Simulation summary

At the DFT (r2SCAN) level, NbLi4KO5 (P-1) (at 600 K) shows a lattice thermal conductivity (a) of 2.0 W/(m K), a lattice thermal conductivity (b) of 1.6 W/(m K) and a lattice thermal conductivity (c) of 1.4 W/(m K).

At the r2SCAN+U level, MoVSrO6 (P1) (at 600 K) shows a lattice thermal conductivity of 1.9 W/(m K), an isotopically pure lattice thermal conductivity of 1.9 W/(m K), a lattice thermal conductivity in 100 nm grains of 1.7 W/(m K), a lattice thermal diffusivity of 0.67 mm²/s, an isochoric heat capacity of 2.81 MJ/(m³ K) and a heat capacity weighted anharmonic linewidth percent of frequency of 7.9.

According to r2SCAN+rVV10, PtGeS4 (C2/m) (at 300 K) has a lattice thermal conductivity of 23 W/(m K), an isotopically pure lattice thermal conductivity of 24 W/(m K), a lattice thermal conductivity in 100 nm grains of 11 W/(m K), a lattice thermal diffusivity of 12 mm²/s, an isochoric heat capacity of 1.87 MJ/(m³ K) and a heat capacity weighted anharmonic linewidth percent of frequency of 0.72.

At the r2SCAN+U level, V3SnO8 (P1) (at 600 K) shows a lattice thermal conductivity (a) of 5.2 W/(m K), a lattice thermal conductivity (b) of 5.4 W/(m K) and a lattice thermal conductivity (c) of 4.2 W/(m K).

According to DFT (r2SCAN), SnScF7 (P2_1/c) (at 300 K) has a lattice thermal conductivity of 2.0 W/(m K), an isotopically pure lattice thermal conductivity of 2.0 W/(m K), a lattice thermal conductivity in 100 nm grains of 1.8 W/(m K), a lattice thermal diffusivity of 0.75 mm²/s, an isochoric heat capacity of 2.62 MJ/(m³ K) and a heat capacity weighted anharmonic linewidth percent of frequency of 3.8.

At the r2SCAN+U level, In2ScFeO6 (R3) (at 300 K) shows a lattice thermal conductivity of 11 W/(m K), an isotopically pure lattice thermal conductivity of 11 W/(m K), a lattice thermal conductivity in 100 nm grains of 6.0 W/(m K), a lattice thermal diffusivity of 4.1 mm²/s, an isochoric heat capacity of 2.76 MJ/(m³ K) and a heat capacity weighted anharmonic linewidth percent of frequency of 1.9.

According to r2SCAN+U, NbMnMg2O6 (P1) (at 300 K) has a lattice thermal conductivity (a) of 8.4 W/(m K), a lattice thermal conductivity (b) of 7.8 W/(m K) and a lattice thermal conductivity (c) of 8.5 W/(m K).

According to DFT (r2SCAN), RuBi2AgO6 (R3) (at 300 K) has a lattice thermal conductivity of 1.2 W/(m K), an isotopically pure lattice thermal conductivity of 1.2 W/(m K), a lattice thermal conductivity in 100 nm grains of 1.1 W/(m K), a lattice thermal diffusivity of 0.50 mm²/s, an isochoric heat capacity of 2.48 MJ/(m³ K) and a heat capacity weighted anharmonic linewidth percent of frequency of 8.0.

According to DFT (r2SCAN), Al2InN3 (Cc) (at 300 K) has a lattice thermal conductivity (a) of 64 W/(m K), a lattice thermal conductivity (b) of 55 W/(m K) and a lattice thermal conductivity (c) of 65 W/(m K).

According to DFT (r2SCAN), Zn2Hg2OF6 (Fd-3m) (at 300 K) has a lattice thermal conductivity of 2.3 W/(m K), an isotopically pure lattice thermal conductivity of 2.3 W/(m K), a lattice thermal conductivity in 100 nm grains of 1.9 W/(m K), a lattice thermal diffusivity of 0.82 mm²/s, an isochoric heat capacity of 2.84 MJ/(m³ K) and a heat capacity weighted anharmonic linewidth percent of frequency of 5.4.

According to r2SCAN+rVV10, Ca3AsCl3 (Pm-3m) (at 300 K) has a lattice thermal conductivity of 4.3 W/(m K), an isotopically pure lattice thermal conductivity of 4.4 W/(m K), a lattice thermal conductivity in 100 nm grains of 2.8 W/(m K), a lattice thermal diffusivity of 3.0 mm²/s, an isochoric heat capacity of 1.47 MJ/(m³ K) and a heat capacity weighted anharmonic linewidth percent of frequency of 2.5.

According to DFT (r2SCAN), SrMnN2 (P21/c) (at 300 K) has a lattice thermal conductivity (a) of 2.7 W/(m K), a lattice thermal conductivity (b) of 2.3 W/(m K) and a lattice thermal conductivity (c) of 2.4 W/(m K).

At the r2SCAN+U level, YTiSi2O7 (C2) (at 600 K) shows a lattice thermal conductivity of 3.8 W/(m K), an isotopically pure lattice thermal conductivity of 3.8 W/(m K), a lattice thermal conductivity in 100 nm grains of 3.1 W/(m K), a lattice thermal diffusivity of 1.2 mm²/s, an isochoric heat capacity of 3.07 MJ/(m³ K) and a heat capacity weighted anharmonic linewidth percent of frequency of 3.4.

At the r2SCAN+rVV10 level, MgAl2Se4 (R-3m) (at 600 K) shows a lattice thermal conductivity of 5.2 W/(m K), an isotopically pure lattice thermal conductivity of 5.3 W/(m K), a lattice thermal conductivity in 100 nm grains of 3.8 W/(m K), a lattice thermal diffusivity of 3.1 mm²/s, an isochoric heat capacity of 1.69 MJ/(m³ K) and a heat capacity weighted anharmonic linewidth percent of frequency of 2.4.

At the DFT (r2SCAN) level, PbCs (I4_1/acd) (at 300 K) shows a lattice thermal conductivity of 0.19 W/(m K), an isotopically pure lattice thermal conductivity of 0.19 W/(m K), a lattice thermal conductivity in 100 nm grains of 0.17 W/(m K), a lattice thermal diffusivity of 0.22 mm²/s, an isochoric heat capacity of 0.84 MJ/(m³ K) and a heat capacity weighted anharmonic linewidth percent of frequency of 5.6.

According to r2SCAN+rVV10, KBa4Sb3O (I4/mcm) (at 300 K) has a lattice thermal conductivity of 1.4 W/(m K), an isotopically pure lattice thermal conductivity of 1.4 W/(m K), a lattice thermal conductivity in 100 nm grains of 1.0 W/(m K), a lattice thermal diffusivity of 1.2 mm²/s, an isochoric heat capacity of 1.12 MJ/(m³ K) and a heat capacity weighted anharmonic linewidth percent of frequency of 1.6.

According to DFT (r2SCAN), AlInCu2S4 (I-4) (at 300 K) has a lattice thermal conductivity of 6.3 W/(m K), an isotopically pure lattice thermal conductivity of 6.3 W/(m K), a lattice thermal conductivity in 100 nm grains of 2.6 W/(m K), a lattice thermal diffusivity of 3.3 mm²/s, an isochoric heat capacity of 1.87 MJ/(m³ K) and a heat capacity weighted anharmonic linewidth percent of frequency of 3.6.

At the r2SCAN+U level, MnLiPO4 (Cmcm) (at 300 K) shows a lattice thermal conductivity (a) of 6.2 W/(m K), a lattice thermal conductivity (b) of 5.4 W/(m K) and a lattice thermal conductivity (c) of 6.3 W/(m K).

According to r2SCAN+rVV10, Sr2SbH (P4/nmm) (at 300 K) has a lattice thermal conductivity (a) of 4.8 W/(m K), a lattice thermal conductivity (b) of 4.8 W/(m K) and a lattice thermal conductivity (c) of 3.1 W/(m K).

According to DFT (r2SCAN), RuGdO4 (P-1) (at 300 K) has a lattice thermal conductivity (a) of 4.2 W/(m K), a lattice thermal conductivity (b) of 4.7 W/(m K) and a lattice thermal conductivity (c) of 2.2 W/(m K).

At the r2SCAN+rVV10 level, AlInS2 (C2/m) (at 300 K) shows a lattice thermal conductivity of 2.2 W/(m K), an isotopically pure lattice thermal conductivity of 2.2 W/(m K), a lattice thermal conductivity in 100 nm grains of 1.8 W/(m K), a lattice thermal diffusivity of 1.5 mm²/s, an isochoric heat capacity of 1.47 MJ/(m³ K) and a heat capacity weighted anharmonic linewidth percent of frequency of 4.5.

According to r2SCAN+rVV10, Rb2Ge2S5 (C2/c) (at 300 K) has a lattice thermal conductivity (a) of 0.45 W/(m K), a lattice thermal conductivity (b) of 0.37 W/(m K) and a lattice thermal conductivity (c) of 0.40 W/(m K).

According to r2SCAN+rVV10, GeSeS (Pmm2) (at 300 K) has a lattice thermal conductivity of 17 W/(m K), an isotopically pure lattice thermal conductivity of 18 W/(m K), a lattice thermal conductivity in 100 nm grains of 12 W/(m K), a lattice thermal diffusivity of 11 mm²/s, an isochoric heat capacity of 1.56 MJ/(m³ K) and a heat capacity weighted anharmonic linewidth percent of frequency of 0.87.

At the DFT (r2SCAN) level, CaLa2S2F4 (I4/mmm) (at 600 K) shows a lattice thermal conductivity of 2.0 W/(m K), an isotopically pure lattice thermal conductivity of 2.0 W/(m K), a lattice thermal conductivity in 100 nm grains of 1.7 W/(m K), a lattice thermal diffusivity of 0.83 mm²/s, an isochoric heat capacity of 2.34 MJ/(m³ K) and a heat capacity weighted anharmonic linewidth percent of frequency of 7.0.